- Zr-Ni-Pt compound ZrNi2Pt (#119): DFT-r2SCAN unscreened free-carrier plasma energy ħω_p 3.96 eV, smallest principal Drude plasma energy ħω_p 3.88 eV, lowest-energy plasmon 14.34 eV, total solar absorptance of an opaque surface 45 %, daylight transmittance of a 10 nm film 16 %, bandwidth of hyperbolic dispersion 0.00 eV
- Zr2Al2O7 glass, C(O), mean over sites: DFT-r2SCAN (remark: the same calculation in HSE06 failed its lab check; a learned potential made the glass) charge-state transition level (2+/+) referenced to the VBM 2.00 eV, charge-state transition level (+/0) referenced to the VBM 2.31 eV, charge-state transition level (0/-) referenced to the VBM 2.62 eV, charge-state transition level (-/2-) referenced to the VBM 2.70 eV, charge-state transition level (2+/0) referenced to the VBM 2.16 eV, charge-state transition level (+/-) referenced to the VBM 2.47 eV
- Ba-Sn compound BaSn2 (#164): DFT-r2SCAN total solar absorptance of an opaque surface 53 %, daylight transmittance of a 10 nm film 21 %, bandwidth of hyperbolic dispersion 0.00 eV, mean imaginary dielectric constant ε₂ due to interband transitions at wavelengths of 800 to 2500 nm 13
- silver fluoride (AgF) (#194), -1.2% biaxial strain in the (0001) plane: DFT-r2SCAN lowest optical phonon frequency at Γ (imaginary shown as negative) 62.48 cm-1